{"formula": "Ca2RhIrSi2", "sg": "Ibam, orthorhombic", "xc": "DFT-r2SCAN", "formation energy relative to the convex hull [meV/atom]": 25, "cohesive energy of the solid [eV/atom]": 5.23, "DOS at the Fermi level [per eV per atom]": 0.44, "band-structure Sommerfeld coefficient γ_band [mJ/(mol K²)]": 6.18, "crystal density [g cm⁻³]": 6.10, "formation energy per atom including spin-orbit coupling [eV/atom]": -0.879}
{"formula": "Ba3LaS4", "sg": "P2/c", "xc": "r2SCAN+rVV10", "formation energy relative to the convex hull [meV/atom]": 30, "cohesive energy of the solid [eV/atom]": 5.32, "DOS at the Fermi level [per eV per atom]": 0.30, "band-structure Sommerfeld coefficient γ_band [mJ/(mol K²)]": 5.60, "crystal density [g cm⁻³]": 4.65}
{"formula": "TbBS3", "sg": "Pna21, orthorhombic", "xc": "DFT-r2SCAN", "isochoric heat capacity CV at T = 50 K [J/(mol K)]": 25.5, "isochoric heat capacity CV at T = 100 K [J/(mol K)]": 57.0, "isochoric heat capacity CV at T = 200 K [J/(mol K)]": 88.0, "isochoric heat capacity CV at T = 298 K [J/(mol K)]": 101.5, "isochoric heat capacity CV at T = 600 K [J/(mol K)]": 117.0, "isochoric heat capacity CV at T = 1000 K [J/(mol K)]": 121.5}
{"formula": "Zr6MoAu", "sg": "I4/mmm, tetragonal", "xc": "DFT-r2SCAN", "formation energy relative to the convex hull [meV/atom]": 89, "cohesive energy of the solid [eV/atom]": 5.52, "DOS at the Fermi level [per eV per atom]": 0.95, "band-structure Sommerfeld coefficient γ_band [mJ/(mol K²)]": 17.92, "crystal density [g cm⁻³]": 8.26, "formation energy per atom including spin-orbit coupling [eV/atom]": -0.134}
{"formula": "CrAl4", "sg": "I4/m", "xc": "DFT-r2SCAN", "formation energy relative to the convex hull [meV/atom]": 58, "cohesive energy of the solid [eV/atom]": 3.67, "DOS at the Fermi level [per eV per atom]": 0.44, "band-structure Sommerfeld coefficient γ_band [mJ/(mol K²)]": 5.15, "crystal density [g cm⁻³]": 3.53}
{"formula": "YFe4Sn6", "case": "(001)-cut slab, ~9 Å thick, indexed on the ordered crystal's axes, outermost Sn replaced by Si", "xc": "PBEsol+DMFT", "electronic heat capacity coefficient [mJ/(mol K²)]": 174.9}
{"formula": "HfAuAl", "sg": "F-43m, cubic", "xc": "PET-OMAD-S (machine-learned potential)", "lowest optical phonon frequency at Γ (imaginary shown as negative) [cm⁻¹]": 162.2, "orientation-averaged linear thermal expansion coefficient αL(300 K) [ppm/K]": 5.085, "mode-averaged Grüneisen parameter at T = 300 K": 1.067, "isobaric heat capacity at 300 K [J/(mol K)]": 70.41, "298.15 K entropy [J/(mol K)]": 101.43}
{"formula": "TaCoIr", "sg": "Pmm2", "xc": "PBEsol+DMFT", "electronic heat capacity coefficient [mJ/(mol K²)]": 4.680}
{"formula": "Pd5CuAs", "sg": "P4/mmm, tetragonal", "xc": "DFT-r2SCAN", "formation energy relative to the convex hull [meV/atom]": 13, "cohesive energy of the solid [eV/atom]": 4.14, "DOS at the Fermi level [per eV per atom]": 0.41, "band-structure Sommerfeld coefficient γ_band [mJ/(mol K²)]": 6.79, "crystal density [g cm⁻³]": 10.47}
{"formula": "TiWC", "sg": "P21/c", "xc": "DFT-r2SCAN", "formation energy relative to the convex hull [meV/atom]": 140, "cohesive energy of the solid [eV/atom]": 7.27, "DOS at the Fermi level [per eV per atom]": 0.25, "band-structure Sommerfeld coefficient γ_band [mJ/(mol K²)]": 1.80, "crystal density [g cm⁻³]": 10.79, "formation energy per atom including spin-orbit coupling [eV/atom]": -0.505}
{"formula": "Ce4TiO4Se4", "sg": "C2/m, monoclinic", "xc": "DFT-r2SCAN", "formation energy relative to the convex hull [meV/atom]": 0.0, "cohesive energy of the solid [eV/atom]": 6.16, "DOS at the Fermi level [per eV per atom]": 0.78, "band-structure Sommerfeld coefficient γ_band [mJ/(mol K²)]": 23.8, "crystal density [g cm⁻³]": 5.98}
{"formula": "PdAuSnBi", "sg": "P3m1, trigonal", "case": "(11-20) slab, film thickness 4.3 Å", "xc": "PBEsol+DMFT", "electronic heat capacity coefficient [mJ/(mol K²)]": 4.836}
{"formula": "SrRhIrGa2", "sg": "I-4m2, tetragonal", "xc": "DFT-r2SCAN", "formation energy relative to the convex hull [meV/atom]": 13, "cohesive energy of the solid [eV/atom]": 4.72, "DOS at the Fermi level [per eV per atom]": 0.20, "band-structure Sommerfeld coefficient γ_band [mJ/(mol K²)]": 2.35, "crystal density [g cm⁻³]": 9.03, "formation energy per atom including spin-orbit coupling [eV/atom]": -0.696}
{"formula": "CaNb2IrPt", "sg": "Fmm2", "xc": "PBEsol+DMFT", "electronic heat capacity coefficient [mJ/(mol K²)]": 7.515}
{"formula": "Ag2Al13", "sg": "P-1, triclinic", "xc": "DFT-r2SCAN", "formation energy relative to the convex hull [meV/atom]": 38, "cohesive energy of the solid [eV/atom]": 3.47, "DOS at the Fermi level [per eV per atom]": 0.35, "band-structure Sommerfeld coefficient γ_band [mJ/(mol K²)]": 12.4, "crystal density [g cm⁻³]": 3.87}
{"formula": "Sc2HfNi", "sg": "Cmcm, orthorhombic", "xc": "DFT-r2SCAN", "formation energy relative to the convex hull [meV/atom]": 63, "cohesive energy of the solid [eV/atom]": 4.98, "DOS at the Fermi level [per eV per atom]": 1.02, "band-structure Sommerfeld coefficient γ_band [mJ/(mol K²)]": 9.64, "crystal density [g cm⁻³]": 6.80, "formation energy per atom including spin-orbit coupling [eV/atom]": -0.217}
{"formula": "SrHfPd2", "sg": "P4/mmm, tetragonal", "xc": "PBEsol+DMFT", "electronic heat capacity coefficient [mJ/(mol K²)]": 5.112}
{"formula": "Ta2Pd", "sg": "P4/nmm", "xc": "DFT-r2SCAN", "formation energy relative to the convex hull [meV/atom]": 0.0, "cohesive energy of the solid [eV/atom]": 6.94, "DOS at the Fermi level [per eV per atom]": 0.80, "band-structure Sommerfeld coefficient γ_band [mJ/(mol K²)]": 5.67, "crystal density [g cm⁻³]": 15.33, "formation energy per atom including spin-orbit coupling [eV/atom]": -0.269}
{"formula": "Fe3As", "sg": "Pm-3m, cubic", "case": "(1 1 1) slab, film thickness 6.2 Å", "xc": "PBEsol+DMFT", "electronic heat capacity coefficient [mJ/(mol K²)]": 148.00}
{"formula": "Sr2NiGa3Ge4", "sg": "P-4m2", "xc": "DFT-r2SCAN", "formation energy relative to the convex hull [meV/atom]": 137, "cohesive energy of the solid [eV/atom]": 3.58, "DOS at the Fermi level [per eV per atom]": 0.32, "band-structure Sommerfeld coefficient γ_band [mJ/(mol K²)]": 7.5, "crystal density [g cm⁻³]": 5.98}
{"formula": "SrZnCoF6", "sg": "P-31c, trigonal", "xc": "r2SCAN+U", "isochoric heat capacity CV at T = 50 K [J/(mol K)]": 44.1, "isochoric heat capacity CV at T = 100 K [J/(mol K)]": 103.5, "isochoric heat capacity CV at T = 200 K [J/(mol K)]": 171.9, "isochoric heat capacity CV at T = 298 K [J/(mol K)]": 197.1, "isochoric heat capacity CV at T = 600 K [J/(mol K)]": 216.9, "isochoric heat capacity CV at T = 1000 K [J/(mol K)]": 221.4}
{"formula": "TaCo3Al2", "sg": "P4/mmm, tetragonal", "xc": "PBEsol+DMFT", "electronic heat capacity coefficient [mJ/(mol K²)]": 8.424}
{"formula": "YSc2NiCu2Al3", "sg": "Amm2", "xc": "DFT-r2SCAN", "formation energy relative to the convex hull [meV/atom]": 18, "cohesive energy of the solid [eV/atom]": 4.46, "DOS at the Fermi level [per eV per atom]": 0.70, "band-structure Sommerfeld coefficient γ_band [mJ/(mol K²)]": 14.94, "crystal density [g cm⁻³]": 4.79}
{"formula": "Ta2Pd9Ga", "sg": "P4/mmm, tetragonal", "xc": "DFT-r2SCAN", "formation energy relative to the convex hull [meV/atom]": 46, "cohesive energy of the solid [eV/atom]": 5.10, "DOS at the Fermi level [per eV per atom]": 0.61, "band-structure Sommerfeld coefficient γ_band [mJ/(mol K²)]": 17.4, "crystal density [g cm⁻³]": 12.77, "formation energy per atom including spin-orbit coupling [eV/atom]": -0.465}
{"formula": "Pt4CuZn", "sg": "P4/mmm, tetragonal", "xc": "DFT-r2SCAN", "formation energy relative to the convex hull [meV/atom]": 36, "cohesive energy of the solid [eV/atom]": 4.95, "DOS at the Fermi level [per eV per atom]": 0.62, "band-structure Sommerfeld coefficient γ_band [mJ/(mol K²)]": 8.76, "crystal density [g cm⁻³]": 17.6, "formation energy per atom including spin-orbit coupling [eV/atom]": -0.257}
{"formula": "La3Sc2S7", "sg": "Cm", "xc": "DFT-r2SCAN", "formation energy relative to the convex hull [meV/atom]": 17, "cohesive energy of the solid [eV/atom]": 5.77, "DOS at the Fermi level [per eV per atom]": 0.14, "band-structure Sommerfeld coefficient γ_band [mJ/(mol K²)]": 3.8, "crystal density [g cm⁻³]": 4.32}
{"formula": "Th2Cr2C3", "sg": "C2/m", "xc": "DFT-r2SCAN", "formation energy relative to the convex hull [meV/atom]": 45, "cohesive energy of the solid [eV/atom]": 6.20, "DOS at the Fermi level [per eV per atom]": 0.44, "band-structure Sommerfeld coefficient γ_band [mJ/(mol K²)]": 7.35, "crystal density [g cm⁻³]": 9.67, "formation energy per atom including spin-orbit coupling [eV/atom]": -0.245}
{"formula": "Y6Mg23Pt", "sg": "Fm-3m, cubic", "xc": "DFT-r2SCAN", "formation energy relative to the convex hull [meV/atom]": 0.0, "cohesive energy of the solid [eV/atom]": 2.50, "DOS at the Fermi level [per eV per atom]": 0.78, "band-structure Sommerfeld coefficient γ_band [mJ/(mol K²)]": 55.2, "crystal density [g cm⁻³]": 2.91, "formation energy per atom including spin-orbit coupling [eV/atom]": -0.171}
{"formula": "silylpotassium (KSiH3)", "sg": "P21/m, monoclinic", "xc": "DFT-r2SCAN", "remark": "doubtful", "orientation-averaged linear thermal expansion coefficient αL(300 K) [ppm/K]": 59.31, "mode-averaged Grüneisen parameter at T = 300 K": 1.557, "isobaric heat capacity at 300 K [J/(mol K)]": 78.60, "298.15 K entropy [J/(mol K)]": 97.30}
{"formula": "Ti2W2Rh", "sg": "I4/mmm, tetragonal", "xc": "DFT-r2SCAN", "formation energy relative to the convex hull [meV/atom]": 0.0, "cohesive energy of the solid [eV/atom]": 6.59, "DOS at the Fermi level [per eV per atom]": 0.37, "band-structure Sommerfeld coefficient γ_band [mJ/(mol K²)]": 4.30, "crystal density [g cm⁻³]": 12.22, "formation energy per atom including spin-orbit coupling [eV/atom]": -0.432}
{"formula": "Zr4V2Zn3C3", "sg": "C2/c, monoclinic", "xc": "DFT-r2SCAN", "formation energy relative to the convex hull [meV/atom]": 80, "cohesive energy of the solid [eV/atom]": 5.52, "DOS at the Fermi level [per eV per atom]": 0.47, "band-structure Sommerfeld coefficient γ_band [mJ/(mol K²)]": 13.3, "crystal density [g cm⁻³]": 6.51}
{"formula": "TlV5Se8", "sg": "Cm, monoclinic", "xc": "r2SCAN, harmonic", "r2SCAN phonon entropy Sph(298 K) [J/(mol K)]": 505, "maximum Γ-point phonon frequency ω_max (r²SCAN, no non-analytic term correction) [cm⁻¹]": 305, "r2SCAN imaginary soft-mode frequency (most negative value, 0 if none) [cm⁻¹]": 0, "r2SCAN wavenumber of the lowest Γ-point optical phonon (negative when imaginary) [cm⁻¹]": 24, "r2SCAN phonon frequency averaged over all modes [cm⁻¹]": 159, "zero-point energy (ZPE) calculated with r2SCAN [meV/atom]": 29.5}